DFT results

When Hf3Ti2Sn3 intermetallic (P6_3/mcm) is calculated with r²SCAN, the electron occupation of the 5p subshell per tin atom is 3.1 and the mean energy of the filled tin 5p states measured from the Fermi level is -3.15 eV.

When CaPtAl9 intermetallic (P6_3/mmc) is calculated with r²SCAN, the electron occupation of the 5d subshell per platinum atom is 9.0, the mean energy of the filled platinum 5d states measured from the Fermi level is -5.30 eV, the electron occupation of the 3p subshell per aluminum atom is 2.2 and the mean energy of the filled aluminum 3p states measured from the Fermi level is -3.92 eV.

When La3Ni3Cu (Cmcm) is calculated with r²SCAN, the electron occupation of the 5d subshell per lanthanum atom is 2.5, the mean energy of the filled lanthanum 5d states measured from the Fermi level is -2.10 eV, the electron occupation of the 4f subshell per lanthanum atom is 0.2, the mean energy of the filled lanthanum 4f states measured from the Fermi level is -1.72 eV, the electron occupation of the 3d subshell per nickel atom is 8.9 and the mean energy of the filled nickel 3d states measured from the Fermi level is -1.86 eV.

When NbVAl intermetallic (Imma) is calculated with r²SCAN, the electron occupation of the 4d subshell per niobium atom is 4.3, the mean energy of the filled niobium 4d states measured from the Fermi level is -1.67 eV, the electron occupation of the 3d subshell per vanadium atom is 4.0, the mean energy of the filled vanadium 3d states measured from the Fermi level is -1.44 eV, the electron occupation of the 3p subshell per aluminum atom is 2.4 and the mean energy of the filled aluminum 3p states measured from the Fermi level is -2.87 eV.

We ran r²SCAN+rVV10 on C4H7KO6 (Cc) and found that its electron occupation of the 2p subshell per oxygen atom is 4.8 and its oxygen 2p band centre (filled states only, valence band top at zero) is -3.19 eV.

We ran r²SCAN+U on Pr3MoO7 (praseodymium molybdenum oxide) (P2_12_12_1) and found that its electron occupation of the 5d subshell per praseodymium atom is 1.2, its praseodymium 5d band centre (filled states only, valence band top at zero) is -3.33 eV, its electron occupation of the 4d subshell per molybdenum atom is 3.5, its molybdenum 4d band centre (filled states only, valence band top at zero) is -4.62 eV, its electron occupation of the 2p subshell per oxygen atom is 4.9 and its oxygen 2p band centre (filled states only, valence band top at zero) is -3.02 eV.

When Y6RuS4 (yttrium ruthenium sulfide) (Cmcm) is calculated with r²SCAN, the electron occupation of the 4d subshell per yttrium atom is 2.1, the mean energy of the filled yttrium 4d states measured from the Fermi level is -2.97 eV, the electron occupation of the 4d subshell per ruthenium atom is 7.5, the mean energy of the filled ruthenium 4d states measured from the Fermi level is -1.79 eV, the electron occupation of the 3p subshell per sulfur atom is 4.7 and the mean energy of the filled sulfur 3p states measured from the Fermi level is -5.27 eV.

When La2Cu7Al12 intermetallic (P-3) is calculated with r²SCAN, the electron occupation of the 5d subshell per lanthanum atom is 2.4, the mean energy of the filled lanthanum 5d states measured from the Fermi level is -2.51 eV, the electron occupation of the 4f subshell per lanthanum atom is 0.2, the mean energy of the filled lanthanum 4f states measured from the Fermi level is -1.80 eV, the electron occupation of the 3d subshell per copper atom is 9.7 and the mean energy of the filled copper 3d states measured from the Fermi level is -3.96 eV.

When Sr2FeTcO6 (I4/m) is calculated with r²SCAN+U, the electron occupation of the 3d subshell per iron atom is 5.7, the mean energy of the filled iron 3d states measured from the Fermi level is -6.56 eV, the electron occupation of the 4d subshell per technetium atom is 4.6, the mean energy of the filled technetium 4d states measured from the Fermi level is -4.76 eV, the electron occupation of the 2p subshell per oxygen atom is 5.1 and the mean energy of the filled oxygen 2p states measured from the Fermi level is -3.82 eV.

When CrVO4-type thallic phosphate is calculated with r²SCAN, the electron occupation of the 2p subshell per oxygen atom is 5.0 and the oxygen 2p band centre (filled states only, valence band top at zero) is -2.89 eV.

We ran r²SCAN+rVV10 on RbBaAs3 (rubidium barium arsenide) (C2/m) and found that its electron occupation of the 4p subshell per arsenic atom is 3.9 and its arsenic 4p band centre (filled states only, valence band top at zero) is -2.78 eV.

When Ba5GaI5 (barium gallium iodide) (C2/m) is calculated with r²SCAN+rVV10, the electron occupation of the 5p subshell per iodine atom is 5.7 and the mean energy of the filled iodine 5p states measured from the Fermi level is -4.90 eV.

We ran r²SCAN on Cu2Cr3SnS8 (copper chromium tin sulfide) (R-3m) and found that its electron occupation of the 5p subshell per tin atom is 2.0, its electron occupation of the 3p subshell per sulfur atom is 4.7 and its mean energy of the filled sulfur 3p states measured from the Fermi level is -3.22 eV.

When ordered W0.1875Mo0.8125 (Amm2) is calculated with r²SCAN, the electron occupation of the 5d subshell per tungsten atom is 4.8, the mean energy of the filled tungsten 5d states measured from the Fermi level is -3.06 eV, the electron occupation of the 4d subshell per molybdenum atom is 5.2 and the mean energy of the filled molybdenum 4d states measured from the Fermi level is -2.99 eV.

When RuIr2Te6 (C2/m) is calculated with r²SCAN, the electron occupation of the 5p subshell per tellurium atom is 4.0 and the mean energy of the filled tellurium 5p states measured from the Fermi level is -3.82 eV.

We ran r²SCAN+U on SrCaCuF6 (strontium calcium copper fluoride) (C2/c) and found that its electron occupation of the 3d subshell per copper atom is 9.1, its copper 3d band centre (filled states only, valence band top at zero) is -2.99 eV, its electron occupation of the 2p subshell per fluorine atom is 5.8 and its fluorine 2p band centre (filled states only, valence band top at zero) is -2.71 eV.

When Y3Au2Ga9 (Immm) is calculated with r²SCAN, the electron occupation of the 4p subshell per gallium atom is 2.2 and the mean energy of the filled gallium 4p states measured from the Fermi level is -3.86 eV.

We ran r²SCAN on Pd3Ge (palladium germanide) (I4/mcm) and found that its electron occupation of the 4d subshell per palladium atom is 9.3, its mean energy of the filled palladium 4d states measured from the Fermi level is -2.97 eV, its electron occupation of the 4s subshell per germanium atom is 1.5, its mean energy of the filled germanium 4s states measured from the Fermi level is -9.03 eV, its electron occupation of the 4p subshell per germanium atom is 2.5 and its mean energy of the filled germanium 4p states measured from the Fermi level is -4.50 eV.

When Gd2TeO6 (P2_12_12_1) is calculated with r²SCAN, the electron occupation of the 5p subshell per tellurium atom is 1.2, the tellurium 5p band centre (filled states only, valence band top at zero) is -4.89 eV, the electron occupation of the 2p subshell per oxygen atom is 4.9 and the oxygen 2p band centre (filled states only, valence band top at zero) is -1.90 eV.

We ran r²SCAN+rVV10 on Cs2SbH (Pnma) and found that its electron occupation of the 5p subshell per cesium atom is 6.0, its cesium 5p band centre (filled states only, valence band top at zero) is -9.38 eV, its electron occupation of the 5s subshell per antimony atom is 1.7, its antimony 5s band centre (filled states only, valence band top at zero) is -7.79 eV, its electron occupation of the 5p subshell per antimony atom is 4.3 and its antimony 5p band centre (filled states only, valence band top at zero) is -0.81 eV.

We ran r²SCAN+rVV10 on C12H12CoN10O10S2 (P-1) and found that its electron occupation of the 3d subshell per cobalt atom is 7.2, its cobalt 3d band centre (filled states only, valence band top at zero) is -1.80 eV, its electron occupation of the 2p subshell per carbon atom is 2.6, its carbon 2p band centre (filled states only, valence band top at zero) is -6.04 eV, its electron occupation of the 2p subshell per oxygen atom is 4.6 and its oxygen 2p band centre (filled states only, valence band top at zero) is -4.78 eV.

When PbMnIn2I6 (lead manganese indium iodide) (R3) is calculated with r²SCAN+U+rVV10, the electron occupation of the 6s subshell per lead atom is 2.0, the lead 6s band centre (filled states only, valence band top at zero) is -7.34 eV, the electron occupation of the 6p subshell per lead atom is 1.6, the electron occupation of the 3d subshell per manganese atom is 5.3, the manganese 3d band centre (filled states only, valence band top at zero) is -4.23 eV and the electron occupation of the 5s subshell per indium atom is 2.0.

When La2Pd4Cu3 (Cmce) is calculated with r²SCAN, the electron occupation of the 3d subshell per copper atom is 9.7 and the mean energy of the filled copper 3d states measured from the Fermi level is -2.71 eV.

We ran r²SCAN+rVV10 on Sn3Sb4 (P-43m) and found that its electron occupation of the 5p subshell per antimony atom is 3.3 and its antimony 5p band centre (filled states only, valence band top at zero) is -2.53 eV.